Computed values

HSE predicts that a B_Si-Ga_Si pair in 4H-silicon carbide (P6_3mc) (remark: shallow levels aren't counted) has a max. stable charge state of 0 e and a minimum stable defect charge q of -2 e. r²SCAN gives Cu3Ni (I4/mmm) an interband part of Im ε(ω) at a photon energy of 3 eV of 10 and an interband part of Im ε(ω) at a photon energy of 5 eV of 4.9. HSE06+SOC gives electrons in the conduction band of BiF6In (R-3) a 900 K Seebeck coefficient when doped to 1e+18 carriers per cubic centimeter of -761 uV/K, a 900 K Seebeck coefficient when doped to 1e+19 carriers per cubic centimeter of -562 uV/K, a 900 K Seebeck coefficient when doped to 1e+20 carriers per cubic centimeter of -365 uV/K and a 900 K Seebeck coefficient when doped to 1e+21 carriers per cubic centimeter of -171 uV/K. Eliashberg theory (on r2SCAN's linear response, with PBEsol's spin-orbit correction) predicts that Hf2O (Pnnm) has an electronic heat capacity coefficient calculated with r2SCAN, after any correction for spin-orbit interaction of 1.97 mJ/(mol K²), a T_c (anisotropic Eliashberg, r2SCAN, any SOC correction included) of 0.0 K, a λ_e-ph of 0.22, a T_c (isotropic Migdal–Eliashberg) of 0.0 K, a λ⟨ω²⟩ (r2SCAN, with any SOC correction) of 163 meV² and a r2SCAN logarithmically averaged phonon energy ħω_log, with the spin-orbit coupling correction if any of 19.9 meV. r²SCAN predicts that Mg4PtRhSn2 (P-6m2) has an average Bader volume of Mg of 6.8 Å^3, an average Bader volume of Rh of 36.0 Å^3, an average Bader volume of Pt of 37.0 Å^3 and an average Bader volume of Sn of 27.3 Å^3. r2SCAN+rVV10 with HSE06 band edges predicts that Te vacancy in CuHg2AlTe4 (Pmn21) (site 2a at 0 0.14 0.65, in the growth that favours it most) has a formation energy at the VBM for charge state +2 of 1.58 eV, a formation energy at the VBM for charge state 0 of 1.34 eV, a formation energy at the VBM for charge state -1 of 2.29 eV and a formation energy at the VBM for charge state -2 of 2.68 eV. Meep, on r2SCAN gives B2BaOsRe (I-4m2) an extinction ratio of the wire-grid polariser at a wavelength of 248 nm of 36.9 dB and a wire-grid transmission for the passed polarisation at 248 nm of 44 %. r²SCAN gives BiF5Sr (C2/c) a lattice parameter a of 4.364 Å, a unit-cell edge length b of 16.03 Å, a lattice parameter c of 5.781 Å, a density of 6.438 g cm⁻³, a mean NN distance of 2.379 Å and a β (conventional cell) of 92.68 °. r²SCAN predicts that HfIr4Zr (F-43m) has a volume of 16.7 A^3/atom. r²SCAN predicts that Cs2In3 (I4/mmm) has a N(E_F) of 0.031 per eV per atom. r2SCAN+SOC predicts that Zr6MnFe5 (Immm) has a spin magnetisation of 0.40 T. r2SCAN+U shifted to the HSE06 gap predicts that F12K2NiPd3 (P1) has a theoretical absorption onset relative to the band gap of 0.15 eV, a photon energy at which the direct absorption coefficient reaches 10 μm⁻¹ of 2.96 eV, a direct optical absorption coefficient α at λ = 589 nm of 0.00 per μm and a theoretical maximum power conversion efficiency of a 0.5 μm thick solar cell from direct absorption of 12.5 %.